DFT results

PBE gives ScNi₂Ga (Pnma) a shear elastic modulus of 29.9 GPa and a Young's modulus E of 83 GPa.
r2SCAN predicts that MgP₂N₄ (I4̄) has a shear elastic modulus of 95 GPa and a Young's modulus E of 237 GPa.
r2SCAN gives Ac₃Cu₂Ge₄ (C2/m) a shear elastic modulus of 51 GPa and a Young's modulus E of 124 GPa.
r2SCAN gives Sc₃TiCu₂Si₃ (Amm2) a shear elastic modulus of 74 GPa and a Young's modulus E of 182 GPa.
r2SCAN+rVV10 predicts that CdTeO₃ (Aem2) has a shear elastic modulus of 30.6 GPa and a Young's modulus E of 81.8 GPa.
r2SCAN predicts that MgCu₂Au₅ (P4/mmm) has a shear elastic modulus of 22 GPa and a Young's modulus E of 64 GPa.
r2SCAN+rVV10 gives UOTe (P4/nmm) a shear elastic modulus of 55 GPa and a Young's modulus E of 137 GPa.
r2SCAN predicts that URu₃B₂ (P6/mmm) has a shear elastic modulus of 143 GPa and a Young's modulus E of 362 GPa.
PBE predicts that Nd₃B₂N₄ (Immm) has a shear elastic modulus of 88.6 GPa and a Young's modulus E of 221 GPa.
r2SCAN gives NbBO₄ (I4₁/a) a shear elastic modulus of 138.2 GPa and a Young's modulus E of 359 GPa.
r2SCAN gives Li₂SrTa₂O₇ (I4/mmm) a shear elastic modulus of 86 GPa and a Young's modulus E of 209 GPa.
r2SCAN+rVV10 gives BaThAs₂ (R3̄m) a shear elastic modulus of 38 GPa and a Young's modulus E of 96 GPa.
r2SCAN predicts that EuYAl2O6 (Pmn21) has a shear elastic modulus of 125 GPa and a Young's modulus E of 311 GPa.
Experimentally, LiTaO3 (R3c) has a Young's modulus of 200 GPa (approximate value). Experimentally, LiTaO3 (trigonal, R3c) has a shear modulus of 92.02 GPa (298 K, Hill average of single-crystal elastic constants). r2SCAN predicts that paraelectric LiTaO₃ has a shear elastic modulus of 112 GPa and a Young's modulus E of 273 GPa.
r2SCAN predicts that LiIr₂B (P6₃/mmc) has a shear elastic modulus of 80 GPa and a Young's modulus E of 207 GPa.
r2SCAN+rVV10 gives Tl₂HgTe₄ (I4̄2d) (spin-unpolarized) a shear elastic modulus of 6 GPa and a Young's modulus E of 18 GPa.
r2SCAN+rVV10 predicts that CaCoSi₂O₆ pyroxene has a shear elastic modulus of 66 GPa and a Young's modulus E of 168 GPa.
r2SCAN+rVV10 predicts that Cu3VSe4 (P-43m) has a shear elastic modulus of 25 GPa and a Young's modulus E of 62 GPa.
r2SCAN+rVV10 gives Ni₂PdO₆ (P3̄1m) a shear elastic modulus of 51 GPa and a Young's modulus E of 127 GPa.
In the lab, Lu2O3 (Mn2O3 type, Ia-3) shows a shear modulus of 69.31 GPa (polycrystal, 293 K, 96% dense, resonance). In the lab, Lu2O3 (cubic, Ia-3) shows a Young's modulus of 180 GPa. r2SCAN gives Lu₂O₃ (Pbcn) a shear elastic modulus of 81 GPa and a Young's modulus E of 211 GPa.
r2SCAN gives EuPtAs (I4₁md) a shear elastic modulus of 36 GPa and a Young's modulus E of 96 GPa.
r2SCAN+rVV10 predicts that FeTiTe (F-43m) has a shear elastic modulus of 85 GPa and a Young's modulus E of 217 GPa.
r2SCAN+rVV10 gives NaF₂ (P1̄) a shear elastic modulus of 13 GPa and a Young's modulus E of 33.5 GPa.
r2SCAN predicts that CsCdP (P63/mmc) has a shear elastic modulus of 20 GPa and a Young's modulus E of 49 GPa.